DFT results

* Sc2RhAu (space group P4/mmm): HSE lowest q = 0 optical phonon frequency ν_opt (minus sign if imaginary) 79.95 1/cm
* tetragonal Ta8Tc (space group #139): r²SCAN+rVV10 net magnetic moment μ 0.00 Bohr magnetons per atom
* hexagonal ordered NbSe0.5S0.5 (space group #187): r²SCAN shear modulus 94 GPa, modulus of elasticity 239 GPa
* Rb2Cd2PdBr8 (space group C2/m): r²SCAN + spin-orbit coupling spin splitting ΔE_VB 0.00 meV, spin-splitting coefficient α_VB 0.00 eV Å, conduction-electron spin splitting 0.00 meV, conduction-band spin-splitting constant α 0.00 eV Å
* wurtzite AlN (space group P63mc), Nb substituting for Al, 1 in 24: r²SCAN+D3(BJ)-ATM total spin moment per cell 2 μ_B
* cubic ordered Mg0.5Zn0.5InF3 (space group #225): vdW-DF3-opt1 lowest q = 0 optical phonon frequency ν_opt (minus sign if imaginary) 59.02 1/cm
* rhombohedral ordered Mg0.5Zn0.5O (space group #166), N at the O position, in the growth regime where the defect forms most readily: r²SCAN with HSE06 band edges formation energy with the Fermi level at midgap 2.63 eV
* cubic Cs2KMoBr6 (space group #225): PBEsol+DMFT largest long-lived d-shell local moment in the paramagnetic state 2.860 μ_B, largest instantaneous d-shell magnetic moment 3.057 μ_B